1. Co2GaGe2 (space group P-3m1): vdW-DF-cx unit cell volume 67.14 Å³, number of atoms in the cell 5
2. AgCu2AsS4 (space group Pmn2_1): GGA-PBEsol unit cell volume 305.3 Å³, number of formula units Z 2